Computed values

Calculations on Sn6STe5 (P-3m1) (-4.5% biaxial strain in the (10-10) plane, other dimensions held) with DFT (PBEsol) (remark: doubtful: differences from other cells or methods may come from unequal k-meshes, smearings or other settings; without LO-TO splitting) yield a highest zone-center phonon of 213 cm-1.
With r²SCAN+rVV10, we obtain for C$_{12}$H$_{10}$N$_{2}$S$_{2}$ (P2$_{1}$) an electrons per atom (filled shells, C 2p) of 2.8, a band centre from the valence band top (filled shells, C 2p) of -4.97 eV, an electrons per atom (filled shells, H 1s) of 0.7, a band centre from the valence band top (filled shells, H 1s) of -5.92 eV, an electrons per atom (filled shells, N 2p) of 3.6 and a band centre from the valence band top (filled shells, N 2p) of -3.24 eV.
Calculations on Cs$_{2}$CaPuCl$_{6}$ (Fm-3m) with r²SCAN+U yield an other spins edge below the valence band top of 4.97 eV and an other spins edge above the conduction band bottom of 0.13 eV.
Calculations on Ag2TiV2Se6 (C2/m) with r2SCAN meta-GGA yield a formation energy of -0.81 eV/atom.
Calculations on InMoO4 (P21/c) with r²SCAN+U yield a magnetic moment of 0.17 μB/atom.
Calculations on substitutional Cr on the Na site (Cr$_{\mathrm{Na}}$) in RbNa$_{2}$BO$_{3}$ (Pmmn) (in the growth that favours it most) with r²SCAN with HSE06 band edges yield a formation energy with Fermi level at valence band top (charge +3) of -2.45 eV, a formation energy with Fermi level at valence band top (charge +2) of -2.83 eV, a formation energy with Fermi level at valence band top (charge +1) of -1.28 eV, a formation energy with Fermi level at valence band top (charge 0) of 2.55 eV and a formation energy with Fermi level at valence band top (charge -1) of 7.82 eV.
With r2SCAN meta-GGA, we obtain for LiSr$_{2}$IO$_{6}$ (C2/m) an energy above hull of 0.0 meV/atom, a cohesive energy of 4.37 eV/atom, a density of 5.42 g/cm³ and a formation energy with spin-orbit coupling of -2.017 eV/atom.
With rev-vdW-DF2, we obtain for Ga$_{3}$Sb$_{2}$ (P-3m1) a density of states within about 0.2 eV of the Fermi level of 0.363 states/eV per atom.
Calculations on ZnSb$_{2}$ (Pna2$_{1}$) with perturbation theory (r²SCAN) yield an electronic permittivity, as AMSET was given it of 12.8.
Calculations on Zr$_{4}$Ni$_{2}$N (Fd-3m) with DFT (PBEsol) yield a shear modulus of 69 GPa and a Young's modulus of 182 GPa.
With r2SCAN meta-GGA, we obtain for YRh2IrGa4 (R-3m) an electrons per atom (filled shells, Ga 4s) of 1.1, a band centre from the Fermi level (filled shells, Ga 4s) of -7.31 eV, an electrons per atom (filled shells, Ga 4p) of 2.1 and a band centre from the Fermi level (filled shells, Ga 4p) of -3.89 eV.
Calculations on ordered Sn$_{0.5}$Ge$_{0.5}$O$_{2}$ (Pmmm) (+4.5% uniaxial strain along [100]) with r2SCAN meta-GGA (remark: without LO-TO splitting) yield a highest zone-center phonon of 857 cm-1.